Crystal & Space group & Method & ρ_ph(300 K) along the best-conducting direction (r2SCAN, SOC-corrected where applicable) [μΩ-cm] \\
\hline
O1 Sc3 Zn1 & Pm-3m & r2SCAN & 23.69 \\